* triclinic AlSO2Cl3 [P-1]: r2SCAN+rVV10 formation energy per atom -1.57 eV/atom
* rock-salt YS [Fm-3m]: DFT (r2SCAN) formation energy per atom -2.27 eV/atom
* Cu3MnO4 [C2/m]: r2SCAN+U average volume per atom 11.2 Å^3/atom
* hexagonal Co2Al [P63/mmc]: MACE-MPA-0 (machine-learned potential) elastic constant C44 26.92 GPa, Poisson's ratio (Voigt–Reuss–Hill average) 0.360, aggregate compressional wave velocity VP 6.237 km/s, isotropic aggregate VS 2.917 km/s, θD^el 430.5 K
* PON [Cc]: DFT (r2SCAN) hole effective mass at 6° from the c axis 1.2 m0, hole eff. mass (b direction) 4.3 m0, hole effective mass mh* at 6° from the (100) normal 8.2 m0
* alpha-Sn [Fd-3m], Ir substituting for Sn, 1 in 32: DFT (r2SCAN) length of lattice vector a 6.529 Å, mean distance between the dopant and its 4 nearest neighbours 2.566 Å, per-atom volume change ΔV/V0 -1.720 %
* tetragonal YHfSb [P4/nmm]: DFT (PBEsol) average volume per atom 24.2 Å^3/atom
* monoclinic Gd4TiO4Se4 [C2/m]: DFT (r2SCAN) largest sphere-integrated spin magnetic moment 6.85 μ_B